Calculated properties

Crystal & Symmetry & System & Theory & Remark & Result \\
\hline
Gd(SO4)(OH) & P21/c & - & r2SCAN meta-GGA & - & Curie–Weiss temperature -2.0 K \\
cubic yttrium(III) oxide & Ia-3 & Zr_Y–Hf_Y & HSE06 hybrid DFT & at or just beyond a band edge in HSE06 & (-2/-1) double acceptor level above the valence band 5.69 eV; (-2/-1) double acceptor level below the conduction band -0.03 eV \\